Calculations on tetragonal Zn2LiKO3 [P4_2/mnm] with r2SCAN shifted to the HSE06 gap yield a long-wavelength index of refraction of 1.79, an electronic dielectric constant of 3.22, an optical constant n at 589 nm of 1.84, a long-wavelength birefringence of 0.006, a birefringence at a wavelength of 589 nm of 0.008 and a V-number of 24.
Calculations on tetragonal RuRb4O4 [I4/m] with r2SCAN shifted to the HSE06 gap yield a long-wavelength index of refraction of 1.93, an electronic dielectric constant of 3.71, an optical constant n at 589 nm of 2.03, a long-wavelength birefringence of 0.255, a birefringence at a wavelength of 589 nm of 0.317 and an E_onset (direct absorption, α = 1/μm) of 2.21 eV.
With r2SCAN+U shifted to the HSE06 gap, we obtain for orthorhombic MoPbCsF6 [Imma] a long-wavelength index of refraction of 1.65, an electronic dielectric constant of 2.71, an optical constant n at 589 nm of 1.67, a long-wavelength birefringence of 0.030, a birefringence at a wavelength of 589 nm of 0.035 and a V-number of 34.
Calculations on monoclinic Ag2Rb3CsP2 [Pm] with r2SCAN+rVV10 shifted to the HSE06 gap yield a long-wavelength index of refraction of 2.50, an electronic dielectric constant of 6.25, an optical constant n at 589 nm of 3.09, a long-wavelength birefringence of 0.358, a birefringence at a wavelength of 589 nm of 0.914 and an E_onset (direct absorption, α = 1/μm) of 2.06 eV.
With r2SCAN+U shifted to the HSE06 gap, we obtain for FeRhF6 [R-3] a long-wavelength index of refraction of 1.78, an electronic dielectric constant of 3.18, an optical constant n at 589 nm of 1.85, a long-wavelength birefringence of 0.041, a birefringence at a wavelength of 589 nm of 0.056 and a V-number of 12.
Calculations on LiMoO2(PO4) [Pbcn] with r2SCAN shifted to the HSE06 gap yield a long-wavelength index of refraction of 1.83, an electronic dielectric constant of 3.36, an optical constant n at 589 nm of 1.88, a long-wavelength birefringence of 0.126, a birefringence at a wavelength of 589 nm of 0.133 and a V-number of 25.
Calculations on hexagonal Ta7BiO19 [P-6c2] with r2SCAN shifted to the HSE06 gap yield a long-wavelength index of refraction of 2.23, an electronic dielectric constant of 4.99, an optical constant n at 589 nm of 2.30, a long-wavelength birefringence of 0.050, a birefringence at a wavelength of 589 nm of 0.058 and a V-number of 25.
With r2SCAN shifted to the HSE06 gap, we obtain for K3Sr2RuO6 [C2/m] a long-wavelength index of refraction of 1.97, an electronic dielectric constant of 3.87, an optical constant n at 589 nm of 2.05, a long-wavelength birefringence of 0.053, a birefringence at a wavelength of 589 nm of 0.067 and a V-number of 13.
Calculations on rhombohedral Cr2Ba3S6 [R-3c] with r2SCAN shifted to the HSE06 gap yield a long-wavelength index of refraction of 2.49, an electronic dielectric constant of 6.18, an optical constant n at 589 nm of 2.74, a long-wavelength birefringence of 0.175, a birefringence at a wavelength of 589 nm of 0.350 and an E_onset (direct absorption, α = 1/μm) of 2.31 eV.
Calculations on CeAgTeSe [R-3m] with r2SCAN+rVV10 shifted to the HSE06 gap yield a long-wavelength index of refraction of 2.66, an electronic dielectric constant of 7.09, an optical constant n at 589 nm of 2.87, a long-wavelength birefringence of 0.026, a birefringence at a wavelength of 589 nm of 0.031 and an E_onset (direct absorption, α = 1/μm) of 2.43 eV.
With r2SCAN shifted to the HSE06 gap, we obtain for monoclinic LaYS3 (lanthanum yttrium sulfide) [P2_1/m] a long-wavelength index of refraction of 2.55, an electronic dielectric constant of 6.48, an optical constant n at 589 nm of 2.74, a long-wavelength birefringence of 0.016, a birefringence at a wavelength of 589 nm of 0.026 and an E_onset (direct absorption, α = 1/μm) of 2.46 eV.
Calculations on Sr2ZnP2 [Ibam] with r2SCAN+rVV10 shifted to the HSE06 gap yield a long-wavelength index of refraction of 2.82, an electronic dielectric constant of 7.97, an optical constant n at 589 nm of 3.27, a long-wavelength birefringence of 0.139, a birefringence at a wavelength of 589 nm of 0.229 and an E_onset (direct absorption, α = 1/μm) of 1.82 eV.